Computed values

* cubic AlZn7 (Fm-3m, #225): LDA volume of the unit cell 441.0 Å³, number of formula units Z 4
* Li3CeU2Se6 (C2/m): r2SCAN volume of the unit cell (Z = 2) 597.6 Å³
* tetragonal RhRuBaSb2 (P4/nmm, #129): r2SCAN volume of the unit cell (10 atoms) 249.8 Å³
* rhombohedral Zn3Cd2STe4 (R3m, #160): optB88-vdW volume of the unit cell (hexagonal axes, 30 atoms) 896.6 Å³, volume per atom 29.89 Å³
* NaCl-type CsF: BLYP volume of the unit cell (8 atoms) 240.2 Å³
* LiVWO6 (Cm): r2SCAN+rVV10 volume of the unit cell 205.2 Å³, number of atoms in the cell 18
* monoclinic Al2PbI8 (P2/c, #13): r2SCAN+rVV10 volume of the unit cell 933.9 Å³, number of formula units Z 2
* Ni2Al5 (C2/m): PET-OMat-S (machine-learned potential) volume of the unit cell 195.9 Å³, number of formula units Z 2
* orthorhombic NiCr2B2 (Cmcm, #63): PBE volume of the unit cell (Z = 8) 354.4 Å³
* AgAl (P213): LDA volume of the unit cell (Z = 4) 127.3 Å³, volume per atom 15.91 Å³
* Ni6Cd2CN (P4/mmm): r2SCAN volume of the unit cell (Z = 1) 111.5 Å³
* BaLa8CoSi6O26 (P3): r2SCAN+U volume of the unit cell 580.4 Å³, number of atoms in the cell 42
* trigonal AlW2 (P-3m1, #164): PBEsol volume of the unit cell 45.95 Å³, number of atoms in the cell 3
* tetragonal Co4LaGe2 (P42/mnm, #136): r2SCAN volume of the unit cell (Z = 2) 215.0 Å³
* triclinic PbAgNa2Cl8 (P-1, #2): r2SCAN+rVV10 volume of the unit cell (12 atoms) 306.5 Å³, volume per atom 25.54 Å³
* cubic BeLiRbF4 (F-43m, #216): r2SCAN volume of the unit cell (Z = 4) 453.6 Å³, volume per atom 16.20 Å³